When Co<sub>2</sub>NiCuIn<sub>4</sub> intermetallic in Pmm2, no. 25 is calculated with HSE06 (remark: another spin order may be lower), the total magnetic moment per formula unit is 3.39 μB.
We ran r2SCAN on TiBe<sub>5</sub> intermetallic in P6/mmm, no. 191 and found that its total magnetic moment per formula unit is 0.00 μB.
We ran r2SCAN+rVV10 on K2BiF5 in Pnma and found that its total magnetic moment per formula unit is 0.00 μB.
When hexagonal GdCl<sub>3</sub> is calculated with revPBE, the total magnetic moment per formula unit is 7.0 μB.
When LuSBr in Pmmn, no. 59 is calculated with r2SCAN+D4, the total magnetic moment per formula unit is 0.00 μB.
We ran HSE06 on K2TiFCl4 in P4/mmm (remark: other calculations of this phase find no net moment) and found that its total magnetic moment per formula unit is 1.00 μB.
We ran r2SCAN on the nickel palladium fluoride NiPdF<sub>6</sub> in R-3, no. 148 and found that its total magnetic moment per formula unit is 2.0 μB.
We ran PBE on the vanadium molybdenum boride VMo<sub>4</sub>B<sub>14</sub> in P-6m2, no. 187 and found that its total magnetic moment per formula unit is 0.00 μB.
When spinel MgSc<sub>2</sub>Se<sub>4</sub> is calculated with r2SCAN+rVV10, the total magnetic moment per formula unit is 0.00 μB.
We ran r2SCAN on AcAu in Cmcm and found that its total magnetic moment per formula unit is 0.00 μB.
When the actinium thorium bismuth antimonide AcTh<sub>2</sub>BiSb<sub>2</sub> in P-3m1, no. 164 is calculated with r2SCAN, the total magnetic moment per formula unit is 0.00 μB.
When the bismuth iron oxide BiFeO<sub>3</sub> in R3c, no. 161 is calculated with HSEsol (remark: other calculations of this phase find no net moment), the total magnetic moment per formula unit is 5.0 μB.
When the lithium vanadium iodide LiVI<sub>3</sub> in P6<sub>3</sub>22, no. 182 is calculated with r2SCAN+U+rVV10, the total magnetic moment per formula unit is 0.00 μB.
When the lithium barium phosphide Li<sub>2</sub>Ba<sub>2</sub>P in P6<sub>3</sub>/mmc, no. 194 is calculated with r2SCAN, the total magnetic moment per formula unit is 0.00 μB.
When HfNbFe<sub>4</sub> intermetallic in F-43m, no. 216 is calculated with PBEsol, the total magnetic moment per formula unit is 5.65 μB.
When zircon-type EuVO<sub>4</sub> is calculated with BEEF-vdW, the total magnetic moment per formula unit is 6.0 μB.
When Sn2I in P-3m1 is calculated with r2SCAN+rVV10, the total magnetic moment per formula unit is 0.00 μB.
We ran r2SCAN on TaSn intermetallic in P-3m1, no. 164 and found that its total magnetic moment per formula unit is 0.00 μB.
We ran r2SCAN+rVV10 on MoSeS in P-3m1, no. 164 and found that its total magnetic moment per formula unit is 0.00 μB.
We ran r2SCAN+rVV10 on Ga8SbAs7 in P-42m and found that its total magnetic moment per formula unit is 0.00 μB.
We ran HSE06 on the rubidium gallium hydride RbGaH<sub>2</sub> in Pnma, no. 62 and found that its total magnetic moment per formula unit is 0.00 μB.
When the strontium tungsten nitride SrWN<sub>2</sub> in P6<sub>3</sub>/mmc, no. 194 is calculated with r2SCAN, the total magnetic moment per formula unit is 0.00 μB.
When LaCu intermetallic in Pnma, no. 62 is calculated with r2SCAN, the total magnetic moment per formula unit is 0.00 μB.
We ran r2SCAN on YNi2C2 in Cmcm and found that its total magnetic moment per formula unit is 0.00 μB.
When Rb2KInF6 in I4/m is calculated with r2SCAN, the total magnetic moment per formula unit is 0.00 μB.
We ran r2SCAN on the tantalum sulfide Ta<sub>2</sub>S<sub>3</sub> in P6<sub>3</sub>22, no. 182 and found that its total magnetic moment per formula unit is 0.00 μB.
We ran r2SCAN+D4 on AgAl<sub>4</sub>GeSb<sub>3</sub> in P-43m, no. 215 and found that its total magnetic moment per formula unit is 0.00 μB.
When P<sub>2</sub>TaOsO<sub>8</sub> in I-4, no. 82 is calculated with PBE (remark: another spin order may be lower), the total magnetic moment per formula unit is 3.0 μB.
We ran r2SCAN+U on Rb<sub>2</sub>WCl<sub>2</sub>F<sub>4</sub> in C2/m, no. 12 and found that its total magnetic moment per formula unit is 0.00 μB.
When FePd<sub>2</sub>Mn<sub>3</sub>Ni<sub>9</sub> intermetallic in Imm2, no. 44 is calculated with PBEsol (remark: another spin order may be lower), the total magnetic moment per formula unit is 18.26 μB.
When chalcopyrite CuInSe<sub>2</sub> in I-42d, no. 122 is calculated with r2SCAN, the total magnetic moment per formula unit is 0.00 μB.
When Cr<sub>2</sub>C<sub>6</sub>SbTe<sub>2</sub> in P-6m2, no. 187 is calculated with SCAN, the total magnetic moment per formula unit is 0.00 μB.